Simulation summary

According to HSE06, as a correction to r2SCAN+rVV10, wurtsalt ZnZrN2(11-20) surface (remark: a learned potential puts a cut that couldn't be used 0.16 J/m² lower) has a surface HSE06 ionisation potential (IP) of 4.65 eV and an electron affinity χ of the lowest-energy surface calculated with HSE06 of 1.37 eV.